Calculated properties

formula, space group, method, result
Sr2STe, R-3m, LAK, unit cell volume (hexagonal axes) 397.9 Å³; number of formula units Z 3
ZnGeP2, Pmm2, HSE06, cell volume V 80.09 Å³; number of formula units Z 1
SnMoSe3Te, P3m1, rev-vdW-DF2, unit cell volume 147.4 Å³; number of formula units Z 1
BaInAu2Zn, I-4m2, MACE-MPA-0 (machine-learned potential), volume of the unit cell 253.2 Å³; number of atoms in the cell 10
AlIn2F9, P-3m1, PET-MAD-S 1.6 (machine-learned potential), conventional cell volume 185.7 Å³; number of atoms in the cell 12
Bi2Sn5I10, P-3m1, r2SCAN+rVV10, unit cell volume 684.6 Å³; number of formula units Z 1
Al3CuNi2, Imma, PBEsol, volume of the conventional unit cell (24 atoms) 336.5 Å³
HfSSe, P2_1/m, r2SCAN+D3(BJ), volume of the conventional unit cell 285.1 Å³; number of atoms in the cell 12
TaNiS3, P2_1/m, r2SCAN+rVV10, unit cell volume 189.0 Å³; number of atoms in the cell 10; volume per atom 18.90 Å³
Nb2PN, P6_3/mmc, PET-OMat-S (machine-learned potential), unit cell volume 109.0 Å³; number of atoms in the cell 8
Zr2Ti2VN5, Imm2, PBEsol, conventional cell volume (20 atoms) 204.4 Å³
PtCuPTe2, Cmc2_1, r²SCAN, unit cell volume 432.1 Å³; number of atoms in the cell 20
VNiAs, P-62m, r²SCAN, volume of the conventional unit cell 119.2 Å³; number of formula units Z 3; volume per atom 13.24 Å³
Sr2Nb5O10, Amm2, r²SCAN, volume of the conventional unit cell 469.5 Å³; number of formula units Z 2
Cu16SbP15N32, I-4, r2SCANh, cell volume 1247 Å³; number of atoms in the cell 128; volume per atom 9.740 Å³
NbCuZn2, P4/mmm, PBEsol, unit cell volume 55.63 Å³; number of atoms in the cell 4; volume per atom 13.91 Å³
Al2NP, P3m1, PBE, unit cell volume 61.00 Å³; number of formula units Z 1
MgPd4Sb2, P4/mmm, r²SCAN, unit-cell volume (Z = 1) 127.3 Å³
HfNi6Al, P4/mmm, HSE06, unit cell volume (8 atoms) 94.07 Å³
LiVPO5, C2/m, r²SCAN, cell volume (32 atoms) 418.6 Å³; volume per atom 13.08 Å³
TiTaRu3Al3, Pmm2, PBEsol, unit cell volume 116.8 Å³; number of atoms in the cell 8
BaTiPb2O6, P4mm, optPBE-vdW, unit cell volume (Z = 1) 153.1 Å³
C15 SrIr2, -, WC, unit cell volume 449.6 Å³; number of atoms in the cell 24
Ga2AlSbAs2, Imm2, PBE, unit-cell volume 309.5 Å³; number of formula units Z 2
Ca3Hf2O7, I4/mmm, r²SCAN, volume of the unit cell (Z = 2) 333.2 Å³
CaSmAlO4, I4mm, r2SCAN+rVV10, unit cell volume 159.6 Å³; number of atoms in the cell 14
Sc4Fe2AlSi3, P-1, r²SCAN, cell volume V 340.2 Å³; number of formula units Z 2
CsHgScI6, F-43m, r2SCAN+rVV10, volume of the unit cell (36 atoms) 1611 Å³
Cd3Zn2Se3Te2, Cm, PBEsol, volume of the conventional unit cell (20 atoms) 558.1 Å³; volume per atom 27.90 Å³
CrMoF6, R-3, PBE, "volume of the unit cell (hexagonal axes, Z = 3) 335.8 Å³"
KAs4O6Br, P6/mmm, vdW-DF3-opt2, cell volume (Z = 1) 217.1 Å³
BaPdCuGa, R3m, optPBE-vdW, "unit cell volume (hexagonal axes, Z = 3) 287.0 Å³"